TlHgAsS3 (Cmce), holes / r2SCAN + spin-orbit coupling / Seebeck coefficient at 900 K (doping 1e+18 per cm³): 738 μV/K / Seebeck coefficient at 900 K (doping 1e+19 per cm³): 541 μV/K / Seebeck coefficient at 900 K (doping 1e+20 per cm³): 344 μV/K / Seebeck coefficient at 900 K (doping 1e+21 per cm³): 156 μV/K